Computed values

Crystal & Symmetry & Functional & Result \\
\hline
NaAlPO4F & C2/c, #15 & r²SCAN & rms displacement at 298 K (P, a) 0.056 Å; rms displacement at 298 K (P, b) 0.053 Å; rms displacement at 298 K (P, c) 0.063 Å; rms displacement at 298 K (O, a) 0.073 Å; rms displacement at 298 K (O, b) 0.072 Å; rms displacement at 298 K (O, c) 0.084 Å \\
lutetium pyrosilicate & P21/c, #14 & r²SCAN & rms displacement at 298 K (Lu, a) 0.073 Å; rms displacement at 298 K (Lu, b) 0.061 Å; rms displacement at 298 K (Lu, c) 0.063 Å; rms displacement at 298 K (Si, a) 0.059 Å; rms displacement at 298 K (Si, b) 0.061 Å; rms displacement at 298 K (Si, c) 0.064 Å \\
Zn2S2O7 & P-1, #2 & r²SCAN & rms displacement at 298 K (O, a) 0.120 Å; rms displacement at 298 K (O, b) 0.116 Å; rms displacement at 298 K (O, c) 0.107 Å \\
YCuZnP2 & P3m1 & r²SCAN & rms displacement at 298 K (P, c) 0.077 Å; rms displacement at 298 K (P, perpendicular to c) 0.077 Å \\
MnPF & P-1, #2 & r²SCAN & rms displacement at 298 K (Mn, a) 0.097 Å; rms displacement at 298 K (Mn, b) 0.117 Å; rms displacement at 298 K (Mn, c) 0.112 Å; rms displacement at 298 K (P, a) 0.100 Å; rms displacement at 298 K (P, b) 0.100 Å; rms displacement at 298 K (P, c) 0.115 Å \\
SrCaZnSbP & Cmc21 & r²SCAN+rVV10 & rms displacement at 298 K (P, a) 0.087 Å; rms displacement at 298 K (P, b) 0.100 Å; rms displacement at 298 K (P, c) 0.097 Å \\
ZnCdMg2Se4 & I-42m, #121 & r²SCAN+rVV10 & rms displacement at 298 K (Se, c) 0.112 Å; rms displacement at 298 K (Se, perpendicular to c) 0.112 Å \\
magnesium titanate & P-1, #2 & r²SCAN & rms displacement at 298 K (Mg, a) 0.078 Å; rms displacement at 298 K (Mg, b) 0.097 Å; rms displacement at 298 K (Mg, c) 0.090 Å; rms displacement at 298 K (Ti, a) 0.073 Å; rms displacement at 298 K (Ti, b) 0.069 Å; rms displacement at 298 K (Ti, c) 0.093 Å \\